{"compound": "SnWO4", "space_group": "Pnna", "method": "r2SCAN", "vertical energy gap from the conduction band edge to the next band up [eV]": 0.05, "minimum splitting between the top two valence bands near the VBM [eV]": 0.00, "hole effective mass in the lightest direction [m_e]": 2.41, "effective hole mass m_h* along the direction of largest mass [m_e]": 4.21, "energy separation between the VBM and the opposite-spin valence band edge [eV]": 0.00, "vertical energy spacing from the valence band edge to the next band below [eV]": 0.18}